Ag2GeTe3 [Cmc21] | r2SCAN+rVV10 and r2SCAN | highest longitudinal piezoelectric constant e 0.16 C/m2 | maximum longitudinal piezoelectric strain coefficient 1.9 pC/N | largest shear piezoelectric modulus d 7.9 pC/N | hydrostatic charge coefficient d_h (absolute value) 2.5 pC/N | maximum longitudinal piezoelectric voltage coefficient 12.8 mV m/N | maximum thickness-mode electromechanical coupling coefficient k_t² 0.2 %
TiSc2CaO6 [R3] | r2SCAN meta-GGA | highest longitudinal piezoelectric constant e 0.84 C/m2 | maximum longitudinal piezoelectric strain coefficient 4.4 pC/N | largest shear piezoelectric modulus d 8.2 pC/N | hydrostatic charge coefficient d_h (absolute value) 1.6 pC/N | maximum longitudinal piezoelectric voltage coefficient 23.2 mV m/N | maximum thickness-mode electromechanical coupling coefficient k_t² 1.2 %